When orthorhombic BaLaAgSeS2 [Cmcm, No. 63] is calculated with r²SCAN+rVV10, the electron effective mass m* is 0.90 m_0. When monoclinic CaLaGa3OS6 [P2_1, No. 4] is calculated with r²SCAN (remark: signs depend on the cell's orientation), the d14 coefficient for second-harmonic generation is 4.52 pm/V, the d23 coefficient for second-harmonic generation is 0.95 pm/V, the d16 coefficient for second-harmonic generation is 0.36 pm/V and the d22 coefficient for second-harmonic generation is -0.24 pm/V. We ran r²SCAN on PtGaTaO6 [P42nm] and found that its Kurtz–Perry effective second-harmonic generation coefficient dKP is 6.83 pm/V, its maximum SHG coefficient d for parallel pump and harmonic polarizations is 8.06 pm/V and its Miller coefficient is 0.053 pm/V. When KBaAsO4 [Pnma] is calculated with r²SCAN, the main Raman peak position is 826 cm-1, the percentage of the total Raman spectral area in the strongest line is 29, the Raman efficiency of the strongest peak is 96 ×10⁻⁹ per cm per sr, the Raman efficiency (total) is 340 ×10⁻⁹ per cm per sr and the Tr(ε∞)/3 is 2.89. We ran r²SCAN on rhombohedral Ca2LaPd9 [R-3m, No. 166] and found that its free-carrier plasma frequency is 2.85 eV, its rms electron group velocity at EF is 3.12 ×10⁵ m/s, its resistivity–mean free path product (ρλ) is 21.2 ×10⁻¹⁶ Ω m², its lowest free-carrier plasma energy is 2.17 eV, its maximum plasma energy ħω_p is 3.14 eV and its figure of merit ρλ along the optimal transport axis is 18.5 ×10⁻¹⁶ Ω m². When monoclinic ScZr2TiN4 [P2/m, No. 10] is calculated with r²SCAN, the lightness (L*) is 86, the CIELAB a* is -3, the b* is 62 and the metric chroma C*ab is 62. We ran r²SCAN on SrNi6Si4 [P-6m2] and found that its bulk resistivity times mean free path along the axis where the product is largest is 24.1 ×10⁻¹⁶ Ω m². We ran rev-vdW-DF2 on an In_Sn center in a sheet of SnSeTe (1 in 8) and found that its substitutional energy is -0.09 eV. When rhombohedral InHfS2 [R-3m, No. 166] is calculated with r²SCAN, the real part of the relative permittivity at 633 nm is 0.62 and the imaginary part of the dielectric constant at a wavelength of 633 nm is 2.2. We ran r²SCAN on the (111) L12 Ti3Hg surface (Ti3Hg-terminated, with Ti3Hg beneath) and found that its surface energy σ is 1.79 J m⁻². When orthorhombic Ba4Y2Cu5FeO14 [Cmmm, No. 65] is calculated with r²SCAN+U, the heat of formation is -2.21 eV atom⁻¹. We ran GGA-PBEsol on orthorhombic Nb6Cr2Sn [Imm2, No. 44] (+3% biaxial strain in the (001) plane) and found that its V/N is 16.9 Å^3/atom. We ran r²SCAN on monoclinic CuSc3O5 [P2_1/m, No. 11] and found that its theoretical density is 4.46 g cm⁻³ and its energy of cohesion is 6.58 eV atom⁻¹. When triclinic Bi6MgO4(AsO4)4 [P-1, No. 2] is calculated with r²SCAN, the first-neighbor distance r(As–O) is 1.68 Å, the first-neighbor distance r(Bi–O) is 2.07 Å and the first-neighbor distance r(Mg–O) is 2.11 Å. When wolframite-type magnesium wolframate is calculated with HSE, the theoretical energy gap is 4.86 eV. In experiments on it, the band gap is 4.06 eV (wolframite, direct, optical absorption). When monoclinic Zn3Al2Se6 [C2, No. 5] is calculated with HSE, the theoretical minimum direct band gap is 2.86 eV. We ran HSE on chalcopyrite ZnSnP2 [I-42d] and found that its modulus of elasticity in shear (isotropic) is 42.8 GPa, its E (polycrystalline average) is 107 GPa, its isotropic Poisson's ratio is 0.253, its C11 is 110 GPa, its C12 is 52.8 GPa and its C13 is 53.5 GPa. When monoclinic CsPbPuCl6 [C2, No. 5] is calculated with r²SCAN+U, the electron occupation of the 5f subshell per plutonium atom is 5.2, the plutonium 5f band centre (filled states only, valence band top at zero) is -0.54 eV, the electron occupation of the 3p subshell per chlorine atom is 5.5 and the chlorine 3p band centre (filled states only, valence band top at zero) is -2.67 eV. When Co3AlSi5 [C2/c] is calculated with r²SCAN, the C44 is 77.7 GPa, the C55 is 51.1 GPa, the C66 is 78.4 GPa, the C15 is 20.0 GPa, the C25 is -0.9 GPa and the C35 is -13.3 GPa. When Bi3In3S8 [R-3m] is calculated with r²SCAN + SOC (remark: The undoped crystal's own electrons and holes change the coefficient by 10 μV/K or more up to 10²¹ per cm³ at 300 K, up to 10²¹ at 600 K and up to 10²¹ at 900 K, and the second set's often at heavier doping and lower temperature too. Those values, of which some even have their sign reversed, hang on the overlap, and on giving electrons and holes the same relaxation time. r2SCAN can close a real gap. HSE06 gives these bands no gap), the relaxation-time-normalized electrical conductivity of the undoped crystal at 300 K is 160 ×10¹⁸ per Ω m s, the relaxation-time-normalized electrical conductivity of the undoped crystal at 600 K is 160 ×10¹⁸ per Ω m s and the relaxation-time-normalized electrical conductivity of the undoped crystal at 900 K is 150 ×10¹⁸ per Ω m s. When tetragonal Au2BrI [P-42_1m, No. 113] is calculated with rVV10, the minimum optical phonon frequency ω_min at the Γ point (imaginary modes negative) is 20.79 cm-1. We ran r²SCAN on Ba2B12H12 [Fm-3] and found that its ε″ (interband, 0.5 eV) is 15, its ε″ (interband, 0.75 eV) is 8.4, its ε″ (interband, 1 eV) is 7.4, its ε″ (interband, 1.25 eV) is 10, its ε″ (interband, 1.5 eV) is 3.8 and its ε″ (interband, 2 eV) is 1.4. When trigonal Ga2PSb [P3m1, No. 156] is calculated with GGA-PBEsol, the V/N is 24.1 Å^3/atom. When ZrCrSi [P4/nmm] is calculated with r²SCAN, the free-carrier plasma frequency is 3.29 eV, the rms electron group velocity at EF is 4.34 ×10⁵ m/s, the resistivity–mean free path product (ρλ) is 20.4 ×10⁻¹⁶ Ω m², the lowest free-carrier plasma energy is 1.86 eV, the maximum plasma energy ħω_p is 3.81 eV and the figure of merit ρλ along the optimal transport axis is 15.5 ×10⁻¹⁶ Ω m². We ran r²SCAN on YNbO4 [C2/m] (remark: has imaginary modes; without LO-TO splitting) and found that its highest-frequency Γ mode without LO–TO splitting is 847 cm-1. As measured, YNbO4 (M fergusonite (monoclinic), C2/c) has a highest zone-centre phonon of 832 cm⁻¹ (Raman-active modes only, Raman spectroscopy). When monoclinic FeRuP4 [P2/m, No. 10] is calculated with r²SCAN + SOC (remark: The undoped crystal's own electrons and holes change the coefficient by 10 μV/K or more up to 10¹⁹ per cm³ at 600 K and up to 10²⁰ at 900 K, and the second set's often at heavier doping and lower temperature too. Those values hang on the gap, and on giving electrons and holes the same relaxation time. r2SCAN usually makes a gap too narrow. HSE06 gives these bands a gap of 1.11 eV), the σ3/τ (undoped, 300 K) is 0.00023 ×10¹⁸ per Ω m s, the σ3/τ (undoped, 600 K) is 0.080 ×10¹⁸ per Ω m s and the σ3/τ (undoped, 900 K) is 0.72 ×10¹⁸ per Ω m s. When tetragonal LaIr2B2C [I4/mmm, No. 139] is calculated with r²SCAN+SOC, the heat of formation is -0.65 eV atom⁻¹. We ran r²SCAN on a two-dimensional structure of Pb2SSe (-0.8% biaxial strain in its plane) and found that its theoretical energy gap is 1.75 eV. When rhombohedral Bi6O8S [R-3, No. 148] is calculated with r²SCAN, the optical dielectric constant is 6.22, the ionic dielectric constant is 26.4, the index of refraction is 2.49, the birefringence is 0.022, the reflectance in the transparent region below the gap is 0.183 and the electronic contribution to the polarizability is 42.5 Å³ per formula unit. We ran r²SCAN+rVV10 on monoclinic Ba3SrAu2 [C2/m, No. 12] and found that its Vzz(Sr) is 1.08 ×10²¹ V/m², its Sr quadrupolar coupling constant CQ (absolute value) is 8.00 MHz and its highest Sr NQR frequency is 1.33 MHz. We ran r²SCAN+rVV10 on Bi8Ge7NbTe20 [Cm] and found that its depth of the highest occupied state below the vacuum level in an isolated layer is 4.35 eV, its work function difference ΔΦ between the two faces of a free-standing layer is 0.01 eV, its theoretical bulk-to-monolayer band-gap widening is 0.07 eV, its net magnetic moment per unit area of a freestanding monolayer is 4.7 μB per nm² and its energy cost of exfoliation per unit area (ΔE_exf) is 19.5 meV/Å^2. When tetragonal ZnInAlS4 [I-4, No. 82] is calculated with r²SCAN, the hydrostatic piezoelectric coefficient dh is 0.0 pC/N, the maximum shear piezoelectric coefficient is 8.6 pC/N and the maximum thickness-shear mode (TSM) coupling k² is 2.4 %.